Computed values

We ran r2SCAN+D3(BJ) on Mo3ReS8 (P-6m2) and found that its conventional cell volume is 213.9 Å³, its number of formula units Z is 1 and its volume per atom is 17.83 Å³. When In4P3Sb (Amm2) is calculated with GFN1-xTB (tight binding), the conventional cell volume is 451.5 Å³, the number of atoms in the cell is 16 and the volume per atom is 28.22 Å³. We ran rev-vdW-DF2 on Ag3SI (Pmc2_1) and found that its conventional cell volume is 229.4 Å³ and its number of formula units Z is 2. When 2H-WS2 (P63/mmc) is calculated with LDA, the conventional cell volume is 102.5 Å³ and the number of atoms in the cell is 6. We ran MS-B86bl on Ta3WMo2 (P4/mmm) and found that its conventional cell volume (Z = 1) is 99.14 Å³. We ran r2SCAN on Li9Sm2Tl5 (C2) and found that its conventional cell volume (Z = 2) is 658.6 Å³. We ran mBEEF on HfPd2 (I4/mmm) and found that its conventional cell volume is 98.89 Å³ and its number of formula units Z is 2. When MnCoPtNi (Pmmm) is calculated with r2SCAN, the conventional cell volume is 51.52 Å³, the number of atoms in the cell is 4 and the volume per atom is 12.88 Å³. When CoNiSe3 (R-3) is calculated with r2SCAN, the conventional cell volume (hexagonal axes) is 507.5 Å³, the number of atoms in the cell is 30 and the volume per atom is 16.92 Å³. When Cs2LiNp2S6 (C2/m) is calculated with r2SCAN+rVV10, the conventional cell volume is 662.4 Å³, the number of atoms in the cell is 22 and the volume per atom is 30.11 Å³. When La2CuO4 (Fmmm) is calculated with PBEsol, the conventional cell volume (28 atoms) is 392.0 Å³. When SnTa2WS6 (P6322) is calculated with r2SCAN+rVV10, the conventional cell volume is 406.6 Å³, the number of atoms in the cell is 20 and the volume per atom is 20.33 Å³. We ran r2SCAN on BiAl72O72N23 (P3m1) and found that its conventional cell volume (168 atoms) is 1549 Å³. We ran HSEsol on TiMo3CN3 (Pm-3m) and found that its conventional cell volume (8 atoms) is 76.93 Å³. When Y3AsSe2 (Immm) is calculated with r2SCAN, the conventional cell volume is 290.2 Å³ and the number of atoms in the cell is 12. When Bi2ScAlO6 (R3) is calculated with PBEsol, the conventional cell volume (hexagonal axes, Z = 3) is 367.3 Å³. We ran r2SCAN on Nd2NiAl4Ge2 (I4/mmm) and found that its conventional cell volume (18 atoms) is 347.2 Å³. We ran PET-OMat-S (machine-learned potential) on InSb and found that its conventional cell volume is 292.0 Å³ and its number of formula units Z is 4. We ran r2SCAN+rVV10 on BaFe2Si2N (I4/mmm) and found that its conventional cell volume (12 atoms) is 189.2 Å³. When Sr2ZrGeO6 (Amm2) is calculated with PBEsol, the conventional cell volume (20 atoms) is 255.0 Å³ and the volume per atom is 12.75 Å³. We ran r2SCAN on CuTaO3 (C2/m) and found that its conventional cell volume (40 atoms) is 580.8 Å³. We ran PBEsol on Pb3Zn2S2Te3 (Imm2) and found that its conventional cell volume (20 atoms) is 659.3 Å³ and its volume per atom is 32.96 Å³. When KMo2O5 (P2/m) is calculated with r2SCAN, the conventional cell volume is 94.08 Å³, the number of atoms in the cell is 8 and the volume per atom is 11.76 Å³. We ran rev-vdW-DF2 on Pb3CdSnTe5 (R3m) and found that its conventional cell volume (hexagonal axes) is 1018 Å³ and its number of formula units Z is 3.